DFT results

Calculations on MnFeAl (P63/mmc) with r2SCAN yield an E(lowest collinear) − E(spin spiral) of 0.0 meV per magnetic atom, a twist rate of the spin spiral of 0 ° per nm, an angle away from parallel or antiparallel alignment for the spiral's nearest rotating spins of 0.00 deg and a share of the cost of twisting the spins removed by exchange frustration of 35 %.

With r2SCAN+U, we obtain for FeSc2AlO6 (P-6m2, #187) an E(lowest collinear) − E(spin spiral) of 16.4 meV per magnetic atom, a twist rate of the spin spiral of 734 ° per nm, a spin-spiral period length 2π/q of 5 Å and an angle away from parallel or antiparallel alignment for the spiral's nearest rotating spins of 60 deg.

Calculations on MnFeF5 (C2/c, #15) with r2SCAN+U yield an E(lowest collinear) − E(spin spiral) of 0.0 meV per magnetic atom, a twist rate of the spin spiral of 0 ° per nm, an angle away from parallel or antiparallel alignment for the spiral's nearest rotating spins of 0.00 deg and a share of the cost of twisting the spins removed by exchange frustration of 75 %.

Calculations on copper metasilicate (Pmma, #51) with r2SCAN+U+rVV10 yield an E(lowest collinear) − E(spin spiral) of 0.4 meV per magnetic atom.

Calculations on Mn7SiO12 (I41/acd, #142) with r2SCAN+U yield an E(lowest collinear) − E(spin spiral) of 0.0 meV per magnetic atom, a share of the cost of twisting the spins removed by exchange frustration of 0.00 %, an angle away from parallel or antiparallel alignment for the spiral's nearest rotating spins of 0.00 deg and a twist rate of the spin spiral of 0 ° per nm.